Crystal; Space group; Theory; Result
orthorhombic C9H9ClO; Fdd2; r2SCAN+rVV10; cell volume (Z = 16) 3146 Å³
rhombohedral BaMo2(PO4)3; R-3c; r2SCAN+U; "cell volume (hexagonal axes, 108 atoms) 1544 Å³; volume per atom 14.30 Å³"
Y4SnN5; I4/m; r2SCAN; "cell volume (20 atoms) 292.6 Å³; volume per atom 14.63 Å³"
tetragonal CsCuGeSe3; P4cc; HSE06; "cell volume 1581 Å³; number of atoms in the cell 48"
In2Ga6As2Bi5Sb; Fmm2; r2SCAN; cell volume (Z = 4) 1962 Å³
tetragonal Cs2Yb6Au2SnSb3; P4mm; r2SCAN+rVV10; cell volume (14 atoms) 442.8 Å³
orthorhombic InGaTe3; Cmc21; PBEsol+D3(BJ); "cell volume (20 atoms) 588.3 Å³; volume per atom 29.41 Å³"
matlockite-type CaIF; P4/nmm; r2SCAN+rVV10; "cell volume 143.2 Å³; number of formula units Z 2"
NiCu2; P-3m1; r2SCAN; "cell volume 33.06 Å³; number of atoms in the cell 3; volume per atom 11.02 Å³"
trigonal Ge2MgSSe2; P-3m1; r2SCAN; cell volume (Z = 1) 125.9 Å³
monoclinic Ag2HgSiSe3Te; Cm; PET-OMat-S (machine-learned potential); "cell volume 449.2 Å³; number of atoms in the cell 16; volume per atom 28.07 Å³"
tetragonal Ni2Be; I4/mmm; PBEsol; "cell volume (Z = 2) 55.08 Å³; volume per atom 9.180 Å³"
orthorhombic CaPdPtGa5; Imm2; r2SCAN; cell volume (16 atoms) 289.6 Å³
trigonal TaSi2C3; P3m1; r2SCAN; "cell volume 69.78 Å³; number of atoms in the cell 6"
Cu2FeCl6; Ima2; r2SCAN+U+rVV10; "cell volume (Z = 4) 861.8 Å³; volume per atom 23.94 Å³"
Mn4N3; R-3m; r2SCAN; cell volume (hexagonal axes, Z = 3) 242.1 Å³
trigonal WVN2; P3m1; PBEsol; "cell volume 74.50 Å³; number of atoms in the cell 8; volume per atom 9.313 Å³"
LuPd2; P6422; r2SCAN; cell volume (9 atoms) 160.6 Å³
Hf2Zr2Ir2CoNi; P-4m2; PBEsol; "cell volume 132.1 Å³; number of formula units Z 1"
orthorhombic SnGeSi2O8; Pmmm; MACE-MPA-0 (machine-learned potential); "cell volume 115.0 Å³; number of atoms in the cell 12"
monoclinic Tl2Se2O7; C2/c; r2SCAN+rVV10; "cell volume 751.5 Å³; number of formula units Z 4"
tetragonal Y2BiTh2O6; I4/mmm; r2SCAN; cell volume (Z = 2) 380.4 Å³
kamiokite (Fe2Mo3O8); -; vdW-DF-cx; "cell volume 282.4 Å³; number of formula units Z 2; volume per atom 10.86 Å³"
zinc-blende CdSe; F-43m; vdW-DF-C09; cell volume (8 atoms) 228.3 Å³